Calculated properties

hexagonal MgScRu in P6̄2m
functional: PBEsol+DMFT
Sommerfeld constant: 3.081 mJ/(mol K²)

Y2CrNiSi2C in Cm
functional: DFT (r2SCAN)
hull distance: 36 meV per atom
atomisation energy per atom: 5.41 eV atom⁻¹
electronic density of states at the Fermi level N(EF): 0.44 per eV per atom
bare Sommerfeld coefficient: 7.35 mJ/(mol K²)
calculated density: 5.31 g/cm³

monoclinic Ba₄TeSeI₂ in P2/m
functional: r2SCAN+rVV10
vib. entropy (50 K): 83.2 J/(mol K)
vib. entropy (100 K): 188.8 J/(mol K)
vib. entropy (200 K): 317.6 J/(mol K)
vib. entropy (298 K): 395.2 J/(mol K)
vib. entropy (600 K): 533.6 J/(mol K)
vib. entropy (1000 K): 635.2 J/(mol K)

Ti6CO2 in Pnnm, (001) surface, 4.4 Å film
functional: PBEsol+DMFT
Sommerfeld constant: 19.980 mJ/(mol K²)

Mg2Sn3O8 in C2/m
functional: DFT (r2SCAN)
CV at 50 K: 27 J/(mol K)
CV at 100 K: 83 J/(mol K)
CV at 200 K: 186 J/(mol K)
CV at 298 K: 243 J/(mol K)
CV at 600 K: 299 J/(mol K)
CV at 1000 K: 315 J/(mol K)

tetragonal ZrTiGe in P4/nmm
functional: PBEsol+DMFT
Sommerfeld constant: 7.662 mJ/(mol K²)

tetragonal KAmSe₄ in P4/nbm
functional: r2SCAN+rVV10
CV at 50 K: 69.6 J/(mol K)
CV at 100 K: 115.8 J/(mol K)
CV at 200 K: 139.2 J/(mol K)
CV at 298 K: 144.6 J/(mol K)
CV at 600 K: 148.2 J/(mol K)
CV at 1000 K: 149.4 J/(mol K)

trigonal Ge₃TeSe₂ in P3m1
functional: r2SCAN+rVV10
CV at 50 K: 70.8 J/(mol K)
CV at 100 K: 118.8 J/(mol K)
CV at 200 K: 140.4 J/(mol K)
CV at 298 K: 145.2 J/(mol K)
CV at 600 K: 148.8 J/(mol K)
CV at 1000 K: 149.4 J/(mol K)

La8CoNi2Ir in P2/m
functional: DFT (r2SCAN)
hull distance: 66 meV per atom
atomisation energy per atom: 4.62 eV atom⁻¹
electronic density of states at the Fermi level N(EF): 0.72 per eV per atom
bare Sommerfeld coefficient: 20.4 mJ/(mol K²)
calculated density: 6.62 g/cm³
ΔEf with SOC: -0.229 eV atom⁻¹

hexagonal BaSn₃ in P6₃/mmc
functional: DFT (r2SCAN)
CV at 50 K: 64.4 J/(mol K)
CV at 100 K: 88.4 J/(mol K)
CV at 200 K: 96.8 J/(mol K)
CV at 298 K: 98.4 J/(mol K)
CV at 600 K: 99.6 J/(mol K)
CV at 1000 K: 99.6 J/(mol K)

WC-type ruthenium monoboride (RuB)
functional: PET-OMAD-S (machine-learned potential)
lowest optical-branch frequency at the BZ center (negative for an imaginary mode): 567.2 1/cm
average linear CTE at 300 K: 5.500 ×10⁻⁶ K⁻¹
α⊥c(300 K): 5.643 ×10⁻⁶ K⁻¹
linear thermal expansion coefficient parallel to the c axis at 300 K: 5.214 ×10⁻⁶ K⁻¹
overall Grueneisen parameter (T = 300 K): 1.595
isobaric heat capacity at 300 K: 37.34 J/(mol K)

monoclinic CdGa₂Cl₈ in C2/m
functional: r2SCAN+rVV10
vib. entropy (50 K): 75 J/(mol K)
vib. entropy (100 K): 172 J/(mol K)
vib. entropy (200 K): 315 J/(mol K)
vib. entropy (298 K): 412 J/(mol K)
vib. entropy (600 K): 596 J/(mol K)
vib. entropy (1000 K): 735 J/(mol K)

glassy Si₂₄.₉Ca₁₅.₃O₄₉N₁₀.₈
functional: r2SCAN+rVV10
remark: a learned potential made the glass
vibrational entropy at 300 K: 1.90 k_B per atom
zero-point vibrational energy (ZPVE): 90.9 meV per atom

tetragonal Ba₄Sr in I4/m
functional: DFT (r2SCAN)
hull distance: 22 meV per atom
atomisation energy per atom: 1.99 eV atom⁻¹
electronic density of states at the Fermi level N(EF): 0.82 per eV per atom
bare Sommerfeld coefficient: 9.70 mJ/(mol K²)
calculated density: 3.25 g/cm³

tetragonal Zr₂NiSi₂ in P4/mbm
functional: PBEsol+DMFT
Sommerfeld constant: 6.445 mJ/(mol K²)

cubic Nb₄Ga₂C in Fd3̄m
functional: DFT (r2SCAN)
hull distance: 54 meV per atom
atomisation energy per atom: 6.06 eV atom⁻¹
electronic density of states at the Fermi level N(EF): 0.32 per eV per atom
bare Sommerfeld coefficient: 5.18 mJ/(mol K²)
calculated density: 8.18 g/cm³